r²SCAN+rVV10 predicts that Cs4LaAc3S8 (space group R-3m) has an electron density of states mass of 1.2 m_e, an effective density of conduction states at 300 K of 3.2e+19 per cm³, a distance to the next conduction band of 0.00 eV, a hole mass of 2.0 m_e, a hole density of states mass of 6.6 m_e and an effective density of valence states at 300 K of 4.3e+20 per cm³. DFT-r2SCAN predicts that CuZnF5 (space group C2/c) has an electron density of states mass of 4.6 m_e, an effective density of conduction states at 300 K of 2.5e+20 per cm³, a distance to the next conduction band of its spin of 0.03 eV, a hole mass of 2.2 m_e, a hole density of states mass of 4.7 m_e and an effective density of valence states at 300 K of 2.5e+20 per cm³. r²SCAN+rVV10 predicts that RbAg2PSe4 (space group I222) has an electron density of states mass of 0.82 m_e, an effective density of conduction states at 300 K of 1.9e+19 per cm³, a distance to the next conduction band of 1.35 eV, a hole mass of 0.40 m_e, a hole density of states mass of 0.39 m_e and an effective density of valence states at 300 K of 6.1e+18 per cm³. DFT-r2SCAN gives RbTlW2O8 (space group P-3m1) an electron density of states mass of 6.2 m_e, an effective density of conduction states at 300 K of 3.9e+20 per cm³, a distance to the next conduction band of 1.75 eV, a hole mass of 4.5 m_e, a hole density of states mass of 13 m_e and an effective density of valence states at 300 K of 1.2e+21 per cm³. r²SCAN+U gives CoFe5(PO4)6 (space group R3) an electron density of states mass of 18 m_e, an effective density of conduction states at 300 K of 2e+21 per cm³, a distance to the next conduction band of its spin of 0.00 eV, a distance to the conduction bottom of the other spin of 0.30 eV, a hole mass of 4.5 m_e and a hole density of states mass of 4.9 m_e. r²SCAN+U gives CaMnTi(PO4)3 (space group Cc) an electron density of states mass of 1.5 m_e, an effective density of conduction states at 300 K of 4.7e+19 per cm³, a distance to the next conduction band of its spin of 0.49 eV, a distance to the conduction bottom of the other spin of 1.01 eV, a hole mass of 2.2 m_e and a hole density of states mass of 1.6 m_e. r²SCAN+rVV10 predicts that CdZnSe2 (space group Pmn21) has an electron density of states mass of 0.11 m_e, an effective density of conduction states at 300 K of 9.8e+17 per cm³, a distance to the next conduction band of 1.09 eV, a hole mass of 0.65 m_e, a hole density of states mass of 0.92 m_e and an effective density of valence states at 300 K of 2.2e+19 per cm³. DFT-r2SCAN gives Li8PtO6 (space group R-3) an electron density of states mass of 7.4 m_e, an effective density of conduction states at 300 K of 5.1e+20 per cm³, a distance to the next conduction band of 0.21 eV, a hole mass of 2.8 m_e, a hole density of states mass of 6.5 m_e and an effective density of valence states at 300 K of 4.2e+20 per cm³. r²SCAN+U+rVV10 predicts that Cs2RbVBr6 (space group Fm-3m) has an electron density of states mass of 4.8 m_e, an effective density of conduction states at 300 K of 2.6e+20 per cm³, a distance to the next conduction band of its spin of 1.17 eV, a distance to the conduction bottom of the other spin of 1.19 eV, a hole mass of 8.6 m_e and a hole density of states mass of 7.1 m_e. DFT-r2SCAN predicts that Ag3SbBr2F6 (space group C2/m) has an electron density of states mass of 0.45 m_e, an effective density of conduction states at 300 K of 7.6e+18 per cm³, a distance to the next conduction band of 2.33 eV, a hole mass of 1.4 m_e, a hole density of states mass of 2.0 m_e and an effective density of valence states at 300 K of 7.1e+19 per cm³. r²SCAN+rVV10 predicts that Sn2SiSe4 (space group P21/m) has an electron density of states mass of 0.66 m_e, an effective density of conduction states at 300 K of 1.4e+19 per cm³, a distance to the next conduction band of 0.55 eV, a hole mass of 0.46 m_e, a hole density of states mass of 0.74 m_e and an effective density of valence states at 300 K of 1.6e+19 per cm³. r²SCAN+U+rVV10 gives Tl2MnGeCl6 (space group R-3) an electron density of states mass of 1.5 m_e, an effective density of conduction states at 300 K of 4.7e+19 per cm³, a distance to the next conduction band of its spin of 0.36 eV, a hole mass of 1.2 m_e, a hole density of states mass of 2.0 m_e and an effective density of valence states at 300 K of 7.2e+19 per cm³. DFT-r2SCAN gives Li4P2O7 (space group P-1) an electron density of states mass of 0.61 m_e, an effective density of conduction states at 300 K of 1.2e+19 per cm³, a distance to the next conduction band of 1.94 eV, a hole mass of 7.7 m_e, a hole density of states mass of 14 m_e and an effective density of valence states at 300 K of 1.3e+21 per cm³. r²SCAN+rVV10 predicts that C18H14N4O6Zn (space group P-1) has an electron density of states mass of 5.6 m_e, an effective density of conduction states at 300 K of 3.3e+20 per cm³, a distance to the next conduction band of 0.18 eV, a hole mass of 14 m_e, a hole density of states mass of 17 m_e and an effective density of valence states at 300 K of 1.7e+21 per cm³. r²SCAN+rVV10 gives C6H18Cl4P2Si (space group P21/c) an electron density of states mass of 9.9 m_e, an effective density of conduction states at 300 K of 7.8e+20 per cm³, a distance to the next conduction band of 0.00 eV, a hole mass of 46 m_e, a hole density of states mass of 24 m_e and an effective density of valence states at 300 K of 2.9e+21 per cm³. r²SCAN+rVV10 gives Rb2H2Te (space group C2/c) an electron density of states mass of 2.4 m_e, an effective density of conduction states at 300 K of 9.6e+19 per cm³, a distance to the next conduction band of 0.16 eV, a hole mass of 6.4 m_e, a hole density of states mass of 11 m_e and an effective density of valence states at 300 K of 9.5e+20 per cm³. DFT-r2SCAN predicts that MgB2S4O16 (space group C2/c) has an electron density of states mass of 0.63 m_e, an effective density of conduction states at 300 K of 1.3e+19 per cm³, a distance to the next conduction band of 0.56 eV, a hole mass of 31 m_e, a hole density of states mass of 20 m_e and an effective density of valence states at 300 K of 2.2e+21 per cm³. DFT-r2SCAN gives NaBeN (space group Cmce) an electron density of states mass of 0.38 m_e, an effective density of conduction states at 300 K of 5.9e+18 per cm³, a distance to the next conduction band of 1.65 eV, a hole mass of 2.2 m_e, a hole density of states mass of 7.7 m_e and an effective density of valence states at 300 K of 5.4e+20 per cm³. DFT-r2SCAN predicts that La2H4Po (space group R-3m) has an electron density of states mass of 4.4 m_e, an effective density of conduction states at 300 K of 2.3e+20 per cm³, a distance to the next conduction band of 0.73 eV, a hole mass of 1.5 m_e, a hole density of states mass of 3.4 m_e and an effective density of valence states at 300 K of 1.6e+20 per cm³. DFT-r2SCAN gives YAlO2S (space group P4mm) an electron density of states mass of 0.53 m_e, an effective density of conduction states at 300 K of 9.7e+18 per cm³, a distance to the next conduction band of 0.77 eV, a hole mass of 1.3 m_e, a hole density of states mass of 5.9 m_e and an effective density of valence states at 300 K of 3.6e+20 per cm³. r²SCAN+rVV10 predicts that Tl3Ce2YSe6 (space group C2/m) has an electron density of states mass of 11 m_e, an effective density of conduction states at 300 K of 9.3e+20 per cm³, a distance to the next conduction band of its spin of 0.00 eV, a distance to the conduction bottom of the other spin of 0.35 eV, a hole density of states mass of 15 m_e and an effective density of valence states at 300 K of 1.4e+21 per cm³. r²SCAN+rVV10 gives TaHPo2 (space group R3m) an electron density of states mass of 1.6 m_e, an effective density of conduction states at 300 K of 4.9e+19 per cm³, a distance to the next conduction band of 0.99 eV, a hole mass of 0.70 m_e, a hole density of states mass of 3.3 m_e and an effective density of valence states at 300 K of 1.5e+20 per cm³. DFT-r2SCAN predicts that LaPO4 (space group Pnma) has an electron density of states mass of 13 m_e, an effective density of conduction states at 300 K of 1.2e+21 per cm³, a distance to the next conduction band of 0.00 eV, a hole mass of 2.0 m_e, a hole density of states mass of 3.1 m_e and an effective density of valence states at 300 K of 1.4e+20 per cm³. DFT-r2SCAN gives LiTmSiO4 (space group Pnma) an electron density of states mass of 0.53 m_e, an effective density of conduction states at 300 K of 9.7e+18 per cm³, a distance to the next conduction band of 0.88 eV, a hole mass of 3.7 m_e, a hole density of states mass of 8.9 m_e and an effective density of valence states at 300 K of 6.6e+20 per cm³.